DFT results

Within r2SCAN+D4, 1T-RhTe₂ is found to have a cell volume V (3 atoms) of 72.15 Å³.
C₂H₂N₆O₄ [P2₁/c] was studied in SevenNet-0+D3(BJ) (machine-learned potential) (remark: doubtful: it relaxed to a cell whose proportions differ from the given one's by over 8%), where its unit cell volume equals 659.7 Å³ and its number of formula units Z equals 4.